Computed values

1. Ba2PmBiO6 [C2/m]: r2SCAN conventional cell volume 330.6 Å³, number of atoms in the cell 20, volume per atom 16.53 Å³
2. CoPt [Pmma]: r2SCAN cell volume V 53.43 Å³, number of formula units Z 2
3. MgRuCuZn [Pmmm]: optPBE-vdW cell volume V (4 atoms) 57.11 Å³
4. ZrTi2Al2 [P4/mbm]: HSE06 cell volume V (Z = 2) 176.8 Å³
5. Hf2InN [P6_3/mmc]: rev-vdW-DF2 volume of the conventional unit cell (8 atoms) 133.1 Å³, volume per atom 16.63 Å³
6. Sc2ZrGa [Pmma]: r2SCAN unit cell volume (Z = 2) 170.2 Å³, volume per atom 21.28 Å³
7. RbLaZnBr6 [P-31c]: r2SCAN+rVV10 unit cell volume 652.7 Å³, number of formula units Z 2
8. Ta2Hf2GeSi [P4mm]: PET-MAD-S 1.6 (machine-learned potential) volume of the conventional unit cell 105.3 Å³, number of formula units Z 1
9. LiNbO3-type nickel titanium trioxide: SevenNet-l3i5 (machine-learned potential) conventional cell volume (hexagonal axes, Z = 6) 311.7 Å³
10. alpha-sodium vanadium trioxide: CHGNet 0.3.0 (machine-learned potential) unit cell volume 605.1 Å³, number of formula units Z 8, volume per atom 15.13 Å³
11. TaRh3Ge [Pnma]: r2SCAN unit cell volume (20 atoms) 289.6 Å³
12. platinum digermanide [Pnnm]: PBEsol unit cell volume (Z = 2) 104.6 Å³
13. Nb3W [Immm]: PET-OMat-S (machine-learned potential) cell volume V (Z = 2) 141.5 Å³
14. Ti3TlN [Pm-3m]: PBE cell volume V 74.70 Å³, number of atoms in the cell 5
15. UPd2Ge2 [I4/mmm]: LDA unit cell volume 170.9 Å³, number of atoms in the cell 10, volume per atom 17.09 Å³
16. Cs2CdZnF6 [Fm-3m]: GAM unit cell volume 701.2 Å³, number of formula units Z 4, volume per atom 17.53 Å³